First-principles data

| Crystal | Space group | System | Functional | Remark | Result |
|---|---|---|---|---|---|
| Rb2CuTaSe4 | Fddd | N on Se's site | r²SCAN+rVV10 with HSE06 band edges | further charges may be stable | no. of unpaired e⁻ (charge 0) 1; no. of unpaired e⁻ (charge -1) 0.00 |
| BaSiN₂ | No. 64 | N(Si) | r²SCAN with HSE06 band edges | - | no. of unpaired e⁻ (charge +1) 0.00; no. of unpaired e⁻ (charge 0) 1; no. of unpaired e⁻ (charge -1) 0.00 |
| calcium magnesium pyrophosphate | No. 2 | Mg(Ca) | r²SCAN with HSE06 band edges | - | no. of unpaired e⁻ (charge +1) 1; no. of unpaired e⁻ (charge 0) 0.00 |
| Ba₂BN₂F | No. 62 | V(Ba), multiplicity 4, Wyckoff letter c, fractional position 0.18, 0.25, 0.51 | r²SCAN with HSE06 band edges | - | no. of unpaired e⁻ (charge -1) 1; no. of unpaired e⁻ (charge -2) 0.00 |
| orthorhombic MgSiN2 | Pna21 | P on Si's site | r²SCAN with HSE06 band edges | - | no. of unpaired e⁻ (charge +1) 0.00; no. of unpaired e⁻ (charge 0) 1; no. of unpaired e⁻ (charge -1) 0.00 |
| ordered MgSe₀.₅S₀.₅ | No. 166 | Al(Mg) | r²SCAN with HSE06 band edges | - | no. of unpaired e⁻ (charge +1) 0.00; no. of unpaired e⁻ (charge 0) 1; no. of unpaired e⁻ (charge -1) 0.00 |
| CaSrTeSe | No. 160 | V(Ca) | r²SCAN+rVV10 with HSE06 band edges | - | no. of unpaired e⁻ (charge -1) 1; no. of unpaired e⁻ (charge -2) 0.00 |
| lanthanum niobate | No. 88 | Nbᵢ | r²SCAN with HSE06 band edges | further charges may be stable | no. of unpaired e⁻ (charge +5) 0.00; no. of unpaired e⁻ (charge +3) 0.00; no. of unpaired e⁻ (charge +2) 1; no. of unpaired e⁻ (charge +1) 0.00; no. of unpaired e⁻ (charge 0) 1 |
| InBiBa₂S₅ | No. 36 | Sn(In) | r²SCAN+rVV10 with HSE06 band edges | - | no. of unpaired e⁻ (charge +1) 0.00; no. of unpaired e⁻ (charge 0) 1; no. of unpaired e⁻ (charge -1) 0.00 |
| SnMg₂S₄ | No. 62 | S(Sn) | r²SCAN with HSE06 band edges | - | no. of unpaired e⁻ (charge +2) 0.00; no. of unpaired e⁻ (charge 0) 0.00; no. of unpaired e⁻ (charge -1) 1; no. of unpaired e⁻ (charge -2) 0.00 |
| calcium magnesium metasilicate diopside | - | Al(Si) | r²SCAN with HSE06 band edges | - | no. of unpaired e⁻ (charge +2) 1; no. of unpaired e⁻ (charge +1) 0.00; no. of unpaired e⁻ (charge 0) 1; no. of unpaired e⁻ (charge -1) 0.00 |
| InCuGeSe₄ | No. 82 | Sn(In) | r²SCAN+rVV10 with HSE06 band edges | - | no. of unpaired e⁻ (charge +1) 0.00; no. of unpaired e⁻ (charge 0) 1; no. of unpaired e⁻ (charge -1) 0.00 |
| chalcopyrite BeSiN2 | I-42d | interstitial Be | r²SCAN with HSE06 band edges | further charges may be stable | no. of unpaired e⁻ (charge +2) 0.00; no. of unpaired e⁻ (charge +1) 1 |
| AgScP2S6 | P-31c | Cl on S's site | r²SCAN+rVV10 with HSE06 band edges | - | no. of unpaired e⁻ (charge +1) 0.00; no. of unpaired e⁻ (charge 0) 1; no. of unpaired e⁻ (charge -1) 0.00 |
| diamond cubic Si | Fd-3m | F on Si's site | r²SCAN with HSE06 band edges | - | no. of unpaired e⁻ (charge +1) 0.00; no. of unpaired e⁻ (charge 0) 1; no. of unpaired e⁻ (charge -1) 0.00 |
| CdMg₂Te₃ | No. 9 | Mg-site vanadium, 4a position with (x, y, z) = (0, 0.08, 0) | r²SCAN+rVV10 with HSE06 band edges | - | no. of unpaired e⁻ (charge +1) 2; no. of unpaired e⁻ (charge 0) 3 |
| rubidium lanthanum tungstate | No. 12 | V(W), site multiplicity 4, Wyckoff letter i, coordinates 0.3, 0, 0.07 | r²SCAN with HSE06 band edges | - | no. of unpaired e⁻ (charge -6) 0.00 |
| In₃PO₄ | No. 173 | Inᵢ | r²SCAN with HSE06 band edges | - | no. of unpaired e⁻ (charge +1) 0.00; no. of unpaired e⁻ (charge 0) 1 |
| Al₂La₄O₉ | No. 14 | Co(Al), Wyckoff position 4e at (0.15, 0.19, 0.62) | r²SCAN with HSE06 band edges | - | no. of unpaired e⁻ (charge +1) 5; no. of unpaired e⁻ (charge 0) 4; no. of unpaired e⁻ (charge -1) 3; no. of unpaired e⁻ (charge -2) 2; no. of unpaired e⁻ (charge -3) 1 |
| lithium peroxide | No. 189 | V(Li), Wyckoff position 3g (0.64, 0, 0.5) | r²SCAN with HSE06 band edges | further charges may be stable | no. of unpaired e⁻ (charge 0) 1; no. of unpaired e⁻ (charge -1) 0.00 |
| CuGaSeS | I212121 | Fe on Cu's site | r²SCAN with HSE06 band edges | - | no. of unpaired e⁻ (charge +1) 4; no. of unpaired e⁻ (charge 0) 3 |
| InLi₄AsO₆ | No. 5 | Mg(Li), 2b site (0, 0.82, 0.5) | r²SCAN with HSE06 band edges | - | no. of unpaired e⁻ (charge +1) 0.00; no. of unpaired e⁻ (charge 0) 1; no. of unpaired e⁻ (charge -1) 0.00 |
| Mg2C3 | Pnnm | B on C's site, site 2a at 0 0 0 | r²SCAN with HSE06 band edges | further charges may be stable | no. of unpaired e⁻ (charge 0) 1; no. of unpaired e⁻ (charge -1) 0.00 |
| cotunnite-type barium fluoride | - | V(F), multiplicity 4, Wyckoff letter c, fractional position 0.47, 0.25, 0.83 | r²SCAN with HSE06 band edges | - | no. of unpaired e⁻ (charge +1) 0.00; no. of unpaired e⁻ (charge 0) 1; no. of unpaired e⁻ (charge -1) 0.00 |